## FeF5 (Cmcm)
r2SCAN+U results
unit-cell volume (24 atoms): 349.2 Å³